Computed values

Task: estimate the r2SCAN meta-GGA result for YTi2Al20 in Fd-3m.
Answer: reflectance at 450 nm 68 %, reflectance at 550 nm 71 %, reflectance at 633 nm 72 % and reflectance at 650 nm 72 %

Q: What does HSE06 hybrid DFT give for Sr3NiRhO6 in R-3c?
A: The conduction-band effective mass along the lightest axis is 6.3 m₀, the electron effective mass along the heaviest direction is 11 m₀, the electron density-of-states effective mass is 6.3 m₀, the 300 K effective density of conduction-band states NC is 4e+20 cm⁻³, the hole effective mass mp* is 2.3 m₀ and the minimum hole effective mass over all directions is 1.5 m₀.

Q: What does HSE06 hybrid DFT give for TiTaOs4AlSi in P4/mmm?
A: The heat of formation is -0.8 eV atom⁻¹.

Task: estimate the r2SCAN meta-GGA result for Ca3IrIn3Sn2 in P-62m.
Answer: electron occupation of the 5s subshell per tin atom 1.5, normalized first moment of the occupied Sn 5s projected density of states about EF -7.16 eV, electron occupation of the 5p subshell per tin atom 3.5 and normalized first moment of the occupied Sn 5p projected density of states about EF -1.86 eV

Task: estimate the r2SCAN meta-GGA result for a (10-11)-oriented hexagonal Fe3Sn surface (top layer 2 Fe, then Sn).
Answer: direction-averaged surface stress (tensile positive) 0.2 N/m

Q: What does r2SCAN meta-GGA give for InGa3Bi in C2/m?
A: The Ga–Ga nearest-neighbor distance is 2.57 Å, the distance between the nearest gallium and bismuth atoms is 2.96 Å and the distance between the nearest indium and gallium atoms is 2.99 Å.

Q: What does r2SCAN+rVV10 give for C10H9N3O4 in P-1?
A: The E above hull is 417 meV atom⁻¹, the energy of cohesion is 4.90 eV atom⁻¹ and the ρ is 1.63 g/cm3.

Task: estimate the HSE06 hybrid DFT result for Ag6Zn3F14 in P3.
Answer: largest magnitude of the magnetisation integrated over one Ag-centred atomic sphere 0.22 Bohr magnetons